{"compound": "lutecium (Lu)", "space_group": "P6_3/mmc", "system": "at 0.5 GPa", "method": "GGA-PBEsol", "298.15 K entropy [J/(mol K)]": 49.80, "expt.": "Lu (hcp, P63/mmc) at ambient pressure: standard entropy = 50.96 J/(mol K) (298.15 K)"}